{"formula": "AgAlTe₃Zn", "sg": "P1, triclinic", "xc": "DFT (PBEsol)", "unit cell volume [Å³]": 175.6, "number of formula units Z": 1}
{"formula": "BaN₆ (barium azide)", "sg": "P2₁/m, monoclinic", "xc": "DFT (PBEsol)", "cell volume (14 atoms) [Å³]": 221.3}
{"formula": "BrCdI₂K", "sg": "P4/mmm, tetragonal", "xc": "DFT-LDA", "volume of the unit cell [Å³]": 182.7, "number of formula units Z": 1, "volume per atom [Å³]": 36.55}
{"formula": "Mn₂Sn", "sg": "P6̄2m, hexagonal", "xc": "MACE-MPA-0 (machine-learned potential)", "unit cell volume [Å³]": 148.8, "number of atoms in the cell": 9, "volume per atom [Å³]": 16.53}